{"formula": "SnAuGdTe3", "sg": "Cmcm", "xc": "r2SCAN+rVV10", "magnetization M [μB/atom]": 0.00}